[r2SCAN+U] AgFeP2O7 (P21/c): average Bader volume of Ag = 19.3 Å3, average Bader volume of Fe = 7.5 Å3, average Bader volume of P = 2.8 Å3, average Bader volume of O = 14.2 Å3